Computed values

DFT-HSE06 run on Bi3In5S12 (space group C2/m), Pb-on-Bi substitution, Wyckoff 4i, at 0.45 0 0.29 in direct coordinates finished: transition level above valence band (+1/-1) = 0.22 eV, transition level below conduction band (+1/-1) = 1.87 eV
DD-RSH-CAM run on Sr2CoTaO6 (space group Fm-3m), La on Sr's site (remark: further charges may be stable) finished: transition level above valence band (+1/0) = 3.16 eV, transition level below conduction band (+1/0) = 2.51 eV
DFT-HSE06 run on Cu2AlBS4 (space group I-4), Al-site vacancy finished: transition level above valence band (0/-1) = 0.77 eV, transition level below conduction band (0/-1) = 2.23 eV, transition level above valence band (-1/-2) = 1.00 eV, transition level below conduction band (-1/-2) = 2.00 eV, transition level above valence band (-2/-3) = 1.67 eV, transition level below conduction band (-2/-3) = 1.33 eV
DFT-HSE06 run on PZT 50/50 (Pb2ZrTiO6) (space group R3m), Ru interstitial defect (remark: further charges may be stable) finished: transition level above valence band (+4/+2) = 1.34 eV, transition level below conduction band (+4/+2) = 2.57 eV, transition level above valence band (+2/+1) = 2.24 eV, transition level below conduction band (+2/+1) = 1.66 eV, transition level above valence band (+1/0) = 2.65 eV, transition level below conduction band (+1/0) = 1.25 eV
r2SCAN with HSE06 band edges run on Bi12GeO20 (space group I23), O interstitial (remark: further charges may be stable) finished: transition level above valence band (+2/0) = 1.06 eV, transition level below conduction band (+2/0) = 2.56 eV
DFT-HSE06 run on In2O(PO4) (space group P-1), F-on-O substitution, Wyckoff 2i, at 0.26 0.99 0.04 in direct coordinates finished: transition level above valence band (+1/0) = 3.29 eV, transition level below conduction band (+1/0) = 0.06 eV
DFT-HSE06 run on Ag3Cu3P2S8 (space group P1), Ag interstitial finished: transition level above valence band (+1/-1) = 1.98 eV, transition level below conduction band (+1/-1) = 0.35 eV
DFT-HSE06 run on hafnium oxide (HfO2) (space group Pca21), defect pair of a La-on-Hf substitution and a La-on-Hf substitution (remark: the host may rearrange around La_Hf–La_Hf(+2); the host may rearrange around La_Hf–La_Hf(+1)) finished: transition level above valence band (+2/+1) = 0.47 eV, transition level below conduction band (+2/+1) = 5.61 eV
DD-RSH-CAM run on La2SnS5 (space group Pbam), Mg-on-La substitution finished: transition level above valence band (0/-1) = 0.01 eV, transition level below conduction band (0/-1) = 0.63 eV
DFT-HSE06 run on La2NBr2F (space group Ibam), Zr-on-La substitution (remark: further charges may be stable) finished: transition level above valence band (+1/0) = 3.22 eV, transition level below conduction band (+1/0) = 0.55 eV
r2SCAN with HSE06 band edges run on Cd2GeSiP4 (space group I-4), Si-site vacancy finished: transition level above valence band (-1/-2) = 1.62 eV, transition level below conduction band (-1/-2) = 0.46 eV, transition level above valence band (-2/-4) = 1.95 eV, transition level below conduction band (-2/-4) = 0.13 eV
DFT-HSE06 run on PdGeS3 (space group C2/m), N-on-S substitution, Wyckoff 4i, at 0.13 0 0.97 in direct coordinates finished: transition level above valence band (0/-1) = 0.94 eV, transition level below conduction band (0/-1) = 1.28 eV
DD-RSH-CAM run on Ba3Sr3Sb2N2 (space group P63/mmc), Sb vacancy, site 2a at 0 0 0 (remark: further charges may be stable) finished: transition level above valence band (+2/+1) = 0.74 eV, transition level below conduction band (+2/+1) = 0.70 eV, transition level above valence band (+1/0) = 1.43 eV, transition level below conduction band (+1/0) = 0.00 eV
DFT-HSE06 run on CdZn4Te4S (space group Imm2), F on Te's site, site 4d at 0 0.3 0.3 finished: transition level above valence band (+1/-1) = 1.45 eV, transition level below conduction band (+1/-1) = 0.57 eV
r2SCAN with HSE06 band edges run on clinopyroxene magnesium metagermanate, Ge-site vacancy (remark: further charges may be stable) finished: transition level above valence band (+2/+1) = 0.59 eV, transition level below conduction band (+2/+1) = 4.00 eV, transition level above valence band (+1/0) = 1.11 eV, transition level below conduction band (+1/0) = 3.48 eV, transition level above valence band (0/-1) = 2.63 eV, transition level below conduction band (0/-1) = 1.96 eV
r2SCAN with HSE06 band edges run on AuOF (space group R-3), F-site vacancy finished: transition level above valence band (+1/0) = 1.44 eV, transition level below conduction band (+1/0) = 1.79 eV, transition level above valence band (0/-1) = 2.71 eV, transition level below conduction band (0/-1) = 0.52 eV
r2SCAN+rVV10 with HSE06 band edges run on ordered In0.875Al0.125As (space group F-43m), As-site vacancy, reduced coordinates (0.88, 0.88, 0.88), position 16e (remark: further charges may be stable) finished: transition level above valence band (+1/0) = 0.69 eV, transition level below conduction band (+1/0) = 0.00 eV
r2SCAN with HSE06 band edges run on RuAsTe (space group P21/c), As-site vacancy (remark: further charges may be stable) finished: transition level above valence band (+1/0) = 0.39 eV, transition level below conduction band (+1/0) = 1.25 eV, transition level above valence band (0/-1) = 0.74 eV, transition level below conduction band (0/-1) = 0.89 eV
r2SCAN with HSE06 band edges run on Hg2(AsO4)F (space group C2/c), Mo on As's site finished: transition level above valence band (+1/0) = 2.18 eV, transition level below conduction band (+1/0) = 0.03 eV
DFT-r2SCAN run on a-Hf16.67Si16.67O66.67, Ge-on-Hf substitution, site-averaged (remark: the same calculation in HSE06 failed its lab check; a learned potential made the glass) finished: transition level above valence band (+1/0) = 0.03 eV, transition level above valence band (0/-1) = 3.15 eV, transition level above valence band (-1/-2) = 2.59 eV, transition level above valence band (0/-2) = 2.87 eV
PBE0 run on hexagonal lanthanum oxide, defect pair of an Al-on-La substitution and a Sr-on-La substitution finished: transition level above valence band (0/-1) = 1.22 eV
PBE0 run on cubic yttrium oxide, defect pair of an Al-on-Y substitution and a N-on-O substitution finished: transition level above valence band (+4/+3) = 1.58 eV, transition level above valence band (+3/+2) = 2.23 eV, transition level above valence band (+2/0) = 2.67 eV, transition level above valence band (0/-1) = 3.18 eV
DFT-HSE06 run on InGaO3 II, F-on-O substitution, 4f position, fractional coordinates 1/3, 2/3, 0.09 finished: transition level above valence band (+1/0) = 3.25 eV, transition level below conduction band (+1/0) = 0.02 eV
DD-RSH-CAM run on Ba2Y2O5 (space group C2/m), O-site vacancy, on the 2a site, fractional coordinates 0, 0, 0 (remark: further charges may be stable) finished: transition level above valence band (+2/+1) = 3.72 eV, transition level below conduction band (+2/+1) = 1.99 eV, transition level above valence band (+1/0) = 4.73 eV, transition level below conduction band (+1/0) = 0.98 eV
r2SCAN with HSE06 band edges run on petedunnite (CaZnSi2O6), Zn-site vacancy (remark: further charges may be stable) finished: transition level above valence band (-1/-2) = 1.84 eV, transition level below conduction band (-1/-2) = 4.33 eV
r2SCAN with HSE06 band edges run on BaSr4Au2O8 (space group I4/mmm), Sr-site vacancy (remark: further charges may be stable) finished: transition level above valence band (-1/-2) = 0.95 eV, transition level below conduction band (-1/-2) = 2.07 eV
r2SCAN with HSE06 band edges run on 3R-copper indium oxide, Mg-on-Cu substitution finished: transition level above valence band (+1/0) = 1.59 eV, transition level below conduction band (+1/0) = 0.10 eV
DD-RSH-CAM run on aluminum nitride (AlN) (space group Fm-3m), N-site vacancy finished: transition level above valence band (+3/+2) = 1.15 eV, transition level below conduction band (+3/+2) = 5.63 eV, transition level above valence band (+2/+1) = 1.63 eV, transition level below conduction band (+2/+1) = 5.14 eV, transition level above valence band (+1/0) = 5.21 eV, transition level below conduction band (+1/0) = 1.56 eV
DFT-HSE06 run on CeHf3O8 (space group P-1), O interstitial (remark: further charges may be stable) finished: transition level above valence band (+2/0) = 0.77 eV, transition level below conduction band (+2/0) = 3.15 eV, transition level above valence band (0/-2) = 2.29 eV, transition level below conduction band (0/-2) = 1.63 eV
r2SCAN with HSE06 band edges run on Ca3Ga2N4 (space group C2/c), interstitial Ga finished: transition level above valence band (+3/+1) = 1.91 eV, transition level below conduction band (+3/+1) = 1.28 eV, transition level above valence band (+1/-1) = 2.32 eV, transition level below conduction band (+1/-1) = 0.86 eV, transition level above valence band (-1/-2) = 2.42 eV, transition level below conduction band (-1/-2) = 0.76 eV
DFT-HSE06 run on AgZnInTe3 (space group Cm), Zn on In's site finished: transition level above valence band (0/-1) = 0.03 eV, transition level below conduction band (0/-1) = 0.99 eV
DFT-HSE06 run on hexagonal gallium nitride, defect pair of a C-on-N substitution and a F-on-N substitution finished: transition level above valence band (+2/+1) = 0.05 eV, transition level below conduction band (+2/+1) = 3.15 eV, transition level above valence band (+1/-1) = 3.04 eV, transition level below conduction band (+1/-1) = 0.16 eV